DFT results

- Y$_3$Rh$_7$Cu$_2$ (space group R$\bar{3}$m): r2SCAN width of hyperbolic range 0.00 eV, mean interband ε2 from 800 to 2500 nm 65
- Hg$_3$Ga$_2$O$_6$ (space group R$\bar{3}$c): SevenNet-0+D3(BJ) (machine-learned potential) volume 17.5 Å³ per atom